Computed values

Within DFT (PBEsol), Sr2NiSi [R3m] (wavelength: 555, thickness: 200) is found to have a yellowness b* of 7, a chroma C* of 7, a share of sunlight that a flat surface absorbs of 42 %, a transmittance of daylight through a film 200 nm thick of 0.00 %, a width of the hyperbolic range of photon energy of 0.00 eV and a contrast of the reflectance between polarisations at 555 nm of 34 points.